DFT results

| formula | symmetry | method | remark | result |
|---|---|---|---|---|
| In2ZrCl6 | P-3m1 | LDA | - | hole eff. mass (directional harmonic avg.) 0.716 m_e |
| SrBa₂As₂ | P3̄m1 | PBEsol | doubtful: the gap is so narrow that the bands may be inverted | effective mass of electrons 0.36 m_e |